Task: estimate the r2SCAN+rVV10 result for CsAt (cesium astatide) [Pm-3m].
Answer: energy above hull 0.0 meV/atom, density 5.70 g/cm³ and formation energy with spin-orbit coupling -1.505 eV/atom